Calculated properties

[r2SCAN meta-GGA] rubidium gold germanide RbAu3Ge2 in Pmmn: cell volume (Z = 2) = 298.8 Å³
[r2SCAN+U+rVV10] CoTeO3 in Pnma: cell volume = 239.2 Å³, number of atoms in the cell = 20
[r2SCAN meta-GGA] TaWFe4 in P-3m1: cell volume = 158.4 Å³, number of atoms in the cell = 12
[MACE-MPA-0 (machine-learned potential)] Mn-Ni compound MnNi5 in Cmmm: cell volume = 135.1 Å³, number of atoms in the cell = 12
[DFT (PBEsol)] ordered W0.5Mo0.5Rh3 in P-6m2: cell volume (8 atoms) = 111.0 Å³, volume per atom = 13.87 Å³
[r2SCAN meta-GGA] Ti-W-Rh compound Ti6WRh5 in Cmmm: cell volume = 356.4 Å³, number of atoms in the cell = 24
[r2SCAN meta-GGA] α-scandium: cell volume = 50.07 Å³, number of atoms in the cell = 2
[DFT (PBEsol)] niobium molybdenum carbide NbMo7C4 in P3m1: cell volume (Z = 1) = 149.1 Å³
[r2SCAN meta-GGA] Y3Ni4Ga4 in Immm: cell volume (22 atoms) = 385.2 Å³
[rev-vdW-DF2] Sn3S4Se2 in C2/m: cell volume (18 atoms) = 444.0 Å³
[r2SCANh] monoclinic lanthanum niobate: cell volume (Z = 4) = 333.6 Å³, volume per atom = 13.90 Å³
[PET-OMat-S (machine-learned potential)] FeC2 in Pmmn: cell volume = 45.43 Å³, number of atoms in the cell = 6
[r2SCAN+rVV10] silver scandium chloride Ag2ScCl7 in P4/mmm: cell volume = 266.8 Å³, number of formula units Z = 1
[r2SCAN meta-GGA] Y-Pt-Zn compound YPt6Zn in P4/mmm: cell volume (Z = 1) = 127.9 Å³, volume per atom = 15.99 Å³
[r2SCAN meta-GGA] lithium hafnium zirconium nitride Li2HfZr3N6 in Cm: cell volume = 282.1 Å³, number of formula units Z = 2
[r2SCAN meta-GGA] HgAlSI in P3m1: cell volume (4 atoms) = 121.6 Å³, volume per atom = 30.41 Å³
[r2SCAN meta-GGA] AsGa3N4 in P3m1: cell volume = 100.1 Å³, number of atoms in the cell = 8, volume per atom = 12.51 Å³
[optB86b-vdW] C14 LaOs2: cell volume (12 atoms) = 228.5 Å³
[r2SCAN+rVV10] HfTiSbSe6 in P-1: cell volume (Z = 6) = 1383 Å³
[DFT (PBE)] LiCaCu2As2 in P63/mmc: cell volume = 206.3 Å³, number of atoms in the cell = 12
[SevenNet-l3i5 (machine-learned potential)] zirconium cobalt nickel silicide Zr2CoNi3Si4 in C222: cell volume (Z = 2) = 275.2 Å³
[HSE12s] Ti-Nb-W-Al compound Ti3Nb3W2Al4 in I4/mmm: cell volume (24 atoms) = 390.3 Å³
[DFT (PBEsol)] SrCaIn2Al2Te8 in P422: cell volume = 458.5 Å³, number of atoms in the cell = 14, volume per atom = 32.75 Å³
[r2SCAN+U] CoIn7V8O28 in P1: cell volume = 586.1 Å³, number of formula units Z = 1
[r2SCAN meta-GGA] sodium lithium manganese hydride NaLi3MnH6 in R-3m: cell volume (hexagonal axes, Z = 3) = 324.1 Å³, volume per atom = 9.820 Å³
[PBEsol+D3(BJ)] BaB2C2 in I4/mcm: cell volume = 254.4 Å³, number of formula units Z = 4
[EAM (force field)] Ti-Ta-Ni compound TiTa5Ni2 in P-4m2: cell volume (Z = 1) = 131.8 Å³
[PET-OMat-S (machine-learned potential)] PdCoNiRhO6 in R3: cell volume (hexagonal axes, 30 atoms) = 306.8 Å³, volume per atom = 10.23 Å³
[r2SCAN+rVV10] rock-salt tin(II) sulfide: cell volume = 193.0 Å³, number of atoms in the cell = 8, volume per atom = 24.12 Å³
[CHGNet 0.3.0 (machine-learned potential)] Sr2UNiO6 in Fm-3m: cell volume (40 atoms) = 563.2 Å³, volume per atom = 14.08 Å³
[r2SCAN meta-GGA] lithium cobalt hydride Li3CoH6 in C2/m: cell volume = 141.6 Å³, number of formula units Z = 2
[CHGNet 0.3.0 (machine-learned potential)] molybdenum: cell volume = 31.82 Å³, number of atoms in the cell = 2, volume per atom = 15.91 Å³